Calculated properties

| crystal | symmetry | method | result |
|---|---|---|---|
| FeSi2 | P4/mmm, #123 | vdW-DF3-opt1 | volume of the unit cell 36.88 Å³; number of atoms in the cell 3 |
| WFe3Si2 | P4/mmm, #123 | r²SCAN | volume of the unit cell 67.26 Å³; number of atoms in the cell 6; volume per atom 11.21 Å³ |
| TaRhNiCu | I-4m2, #119 | MACE-MPA-0 (machine-learned potential) | volume of the unit cell 109.5 Å³; number of formula units Z 2 |
| LaTiNbO6 | C2, #5 | r²SCAN | volume of the unit cell (36 atoms) 473.4 Å³ |